{"formula": "Ba3Al2Si2", "sg": "Immm", "xc": "r2SCAN meta-GGA", "single-axis rms displacement u_rms (Ba, 298 K) [Å]": 0.110, "single-axis rms displacement u_rms (Al, 298 K) [Å]": 0.104, "single-axis rms displacement u_rms (Si, 298 K) [Å]": 0.107}
{"formula": "AsSe₂", "sg": "#2", "xc": "r2SCAN+rVV10", "density ρ [g/cm³]": 4.92, "decomposition energy (negative if stable) [meV/atom]": 31, "crystal binding energy relative to isolated atoms [eV/atom]": 2.90}